Simulation summary

At the hybrid DFT (HSE06) level, tetragonal Nd2Cu4PdO8 (space group P4/mmm) (remark: 4f levels left out) shows a calculated minimum direct band gap of 1.43 eV.